Calculated properties

r²SCAN+rVV10, with independent particles run on TlLa₄Te₃ (No. 221) finished: imaginary refractive index k of the film at 365 nm = 1.02, thin-film refractive index (n) at λ = 365 nm = 2.58
r²SCAN, with independent particles run on LiMg₆Ga (No. 38) finished: imaginary refractive index k of the film at 365 nm = 3.35, thin-film refractive index (n) at λ = 365 nm = 0.49
r²SCAN with the gap of HSE06, with independent particles run on GaCrTeO₆ (No. 102) finished: imaginary refractive index k of the film at 365 nm = 0.00, thin-film refractive index (n) at λ = 365 nm = 2.11
r²SCAN+U with the gap of HSE06, with independent particles run on Ti₂O₂Te (No. 139) finished: imaginary refractive index k of the film at 365 nm = 1.55, thin-film refractive index (n) at λ = 365 nm = 3.54
r²SCAN, with independent particles run on SrCaZn₂ (No. 26) finished: imaginary refractive index k of the film at 365 nm = 1.68, thin-film refractive index (n) at λ = 365 nm = 1.10